DFT results

r2SCAN meta-GGA predicts that La3Ir2Pd2Sn4 (Immm, no. 71) has a Fermi-level density of states of 0.54 per eV per atom. r2SCAN meta-GGA gives Mg5CuAu4 (P4/mmm, no. 123) a Fermi-level density of states of 0.28 per eV per atom. r2SCAN meta-GGA gives Li2MgHg4Cd (R-3m, no. 166) a Fermi-level density of states of 0.25 per eV per atom. r2SCAN meta-GGA predicts that Co2NiInN (P4/mmm, no. 123) has a Fermi-level density of states of 0.44 per eV per atom. r2SCAN+U predicts that Bi2MgNiO6 (P2_1/c, no. 14) has a Fermi-level density of states of 0.077 per eV per atom. r2SCAN meta-GGA predicts that Mn3Ir4Al (Pmmm) has a Fermi-level density of states of 0.46 per eV per atom. r2SCAN+rVV10 predicts that RbMnP2Se7 (P1, no. 1) has a Fermi-level density of states of 0.12 per eV per atom. r2SCAN meta-GGA gives Ca2Rh3CuSn4 (P-4m2, no. 115) a Fermi-level density of states of 0.54 per eV per atom. r2SCAN meta-GGA predicts that Sr2Pd3AuSb4 (P-4m2, no. 115) has a Fermi-level density of states of 0.36 per eV per atom. r2SCAN meta-GGA predicts that Zr4ZnSn (P4/mcc, no. 124) has a Fermi-level density of states of 0.97 per eV per atom. r2SCAN meta-GGA gives Pd2PtAg (R-3m, no. 166) a Fermi-level density of states of 0.99 per eV per atom. r2SCAN meta-GGA gives Ta2Be (I4/mcm, no. 140) a Fermi-level density of states of 0.58 per eV per atom.